Compound & Space group & Functional & Remark & Result \\
\hline
tetragonal Ba$_{2}$Mg$_{5}$Si$_{3}$ & #99 & MACE-MPA-0 (machine-learned potential) & - & unit cell volume (Z = 1) 255.4 Å³ \\
triclinic K$_{3}$ScH$_{5}$F & #1 & GGA-PBEsol & - & volume of the conventional unit cell 175.5 Å³; number of formula units Z 1 \\
orthorhombic W$_{4}$Re$_{3}$MoSn$_{4}$ & #38 & SevenNet-l3i5 (machine-learned potential) & - & unit cell volume (Z = 2) 459.9 Å³ \\
monoclinic H$_{4}$NiO$_{2}$Br$_{2}$ & #12 & HSE & - & conventional cell volume 272.9 Å³; number of formula units Z 2 \\
GaAlNSb & Pmm2 & DFT-LDA & - & volume of the unit cell 71.78 Å³; number of formula units Z 1 \\
monoclinic BiInTe$_{3}$ & #8 & HSE06+D3(BJ) & doubtful & unit cell volume (Z = 2) 307.6 Å³ \\
hexagonal Ta$_{2}$TiB$_{6}$ & #191 & SCAN & - & volume of the conventional unit cell (Z = 1) 79.55 Å³ \\
Nb8As3P5 & Cm & GGA-PBEsol & - & conventional cell volume 516.6 Å³; number of atoms in the cell 32; volume per atom 16.14 Å³ \\
rhombohedral KAmS$_{2}$ & #166 & r2SCAN+rVV10 & - & volume of the unit cell (hexagonal axes, 12 atoms) 319.9 Å³ \\
monoclinic PbTeO$_{4}$ & #15 & r2SCAN+rVV10 & - & volume of the unit cell (24 atoms) 317.8 Å³ \\
orthorhombic Ba$_{2}$Sn$_{3}$Sb$_{6}$ & #62 & r2SCAN+rVV10 & - & cell volume 1480 Å³; number of atoms in the cell 44 \\
tetragonal AgGaGeSe$_{4}$ & #82 & vdW-DF-C09 & - & unit cell volume (Z = 2) 349.8 Å³ \\
La3YBiSb3 & Amm2 & GAM & - & volume of the unit cell 572.2 Å³; number of formula units Z 2 \\
rhombohedral Sn$_{2}$AsTe & #166 & HSE & - & volume of the conventional unit cell (hexagonal axes, 12 atoms) 326.7 Å³; volume per atom 27.23 Å³ \\
AlN & - & r2SCAN+D3(BJ) & - & unit-cell volume (4 atoms) 41.44 Å³; volume per atom 10.36 Å³ \\
cassiterite (SnO$_{2}$) & - & GGA-PBE & - & unit cell volume 75.48 Å³; number of atoms in the cell 6; volume per atom 12.58 Å³ \\
tetragonal Ba$_{3}$O$_{2}$ & #109 & r2SCAN+rVV10 & - & cell volume (20 atoms) 728.2 Å³; volume per atom 36.41 Å³ \\
monoclinic AlGa$_{11}$ & #8 & PET-OMAD-S (machine-learned potential) & - & cell volume V 514.9 Å³; number of atoms in the cell 24; volume per atom 21.45 Å³ \\
hexagonal LaZn$_{3}$Si$_{2}$ & #191 & SevenNet-l3i5 (machine-learned potential) & - & conventional cell volume (6 atoms) 110.8 Å³ \\
chalcopyrite AgGaSe$_{2}$ & #122 & MACE-MPA-0+D3(BJ) (machine-learned potential) & - & cell volume V (Z = 4) 394.6 Å³; volume per atom 24.66 Å³ \\
orthorhombic ordered Zr$_{1.5}$Ti$_{0.5}$N$_{2}$O & #38 & DFT-LDA & - & conventional cell volume 325.3 Å³; number of atoms in the cell 20 \\
tetragonal Mn$_{2}$Ge & #139 & r²SCAN & - & conventional cell volume (12 atoms) 177.7 Å³; volume per atom 14.81 Å³ \\
orthorhombic Mg$_{4}$Al & #71 & DFT-LDA & - & unit cell volume (10 atoms) 202.8 Å³ \\
monoclinic Na$_{3}$LiRu$_{4}$O$_{8}$ & #12 & r²SCAN & - & volume of the conventional unit cell 305.9 Å³; number of formula units Z 2; volume per atom 9.560 Å³ \\
trigonal HfMo$_{3}$C$_{2}$N$_{2}$ & #156 & MACE-MPA-0 (machine-learned potential) & - & cell volume (8 atoms) 86.37 Å³; volume per atom 10.80 Å³ \\
cubic NaSrIrH$_{6}$ & #216 & r²SCAN & - & volume of the conventional unit cell 412.6 Å³; number of atoms in the cell 36; volume per atom 11.46 Å³ \\
tetragonal LaCo$_{9}$Pt$_{2}$ & #127 & GGA-PBE & - & volume of the unit cell 323.0 Å³; number of formula units Z 2 \\
tetragonal Sc$_{2}$Ti$_{2}$MoAl$_{3}$ & #119 & GGA-PBEsol & - & unit cell volume (Z = 2) 271.5 Å³ \\
monoclinic Si(NH$_{2}$)$_{2}$F$_{2}$ & #12 & r2SCAN+D4 & - & unit cell volume 134.8 Å³; number of formula units Z 2; volume per atom 7.490 Å³ \\
tetragonal YScSi & #139 & revTPSS & - & unit cell volume 270.0 Å³; number of formula units Z 4; volume per atom 22.50 Å³ \\
tetragonal In$_{5}$Sb$_{3}$ & #139 & r²SCAN & - & cell volume V 433.2 Å³; number of formula units Z 2; volume per atom 27.07 Å³ \\
AgInGa4Te2S2Se4 & P2 & DFT-LDA & - & volume of the unit cell 352.8 Å³; number of atoms in the cell 14; volume per atom 25.20 Å³ \\